Computed values

With r2SCAN with HSE06 band edges, we obtain for In on the Cu site in CuInSSe [Cc, #9] a (+2/+1) charge transition level above the VBM of 0.96 eV, a (+2/+1) charge transition level below the CBM of 0.04 eV, a (+1/0) charge transition level above the VBM of 0.99 eV and a (+1/0) charge transition level below the CBM of 0.01 eV. With r2SCAN+rVV10, we obtain for K<sub>2</sub>MgSe<sub>4</sub>Zn<sub>2</sub> [C2/m, #12] an E<sub>form</sub> of -1.2 eV atom⁻¹.